## Li4Zr3S8 (space group P4132)
r²SCAN results
net magnetic moment: 0.00 μB per formula unit

## AuCuAgNaS2 (space group C2/m, monoclinic)
r²SCAN results
net magnetic moment: 0.00 μB per formula unit

## MoTiNa2O6 (space group R3, rhombohedral)
r²SCAN results
net magnetic moment: 0.00 μB per formula unit

## ZnIrBa2O6 (space group Fm-3m, cubic)
r²SCAN results
remark: not the ground state
net magnetic moment: 3.0 μB per formula unit

## AgBI4 (space group Cc, monoclinic)
r²SCAN results
net magnetic moment: 0.00 μB per formula unit

## V8C7 (space group Fm-3m, cubic)
r²SCAN results
net magnetic moment: 0.00 μB per formula unit

## CuSr4SbTe3 (space group P63/mmc, hexagonal)
r2SCAN+rVV10 results
net magnetic moment: 0.00 μB per formula unit

## HP2O3 (space group P1, triclinic)
r²SCAN results
net magnetic moment: 0.00 μB per formula unit

## Al16BeMg7Ge8N32 (space group I-42m, tetragonal)
r2SCANh results
net magnetic moment: 0.00 μB per formula unit

## ThAl2CaO6 (space group R32, rhombohedral)
r²SCAN results
net magnetic moment: 0.00 μB per formula unit

## FePd2 (space group I4/mmm)
r²SCAN results
net magnetic moment: 3.89 μB per formula unit

## CH5PO (space group P21/m, monoclinic)
r2SCAN+D4 results
net magnetic moment: 0.00 μB per formula unit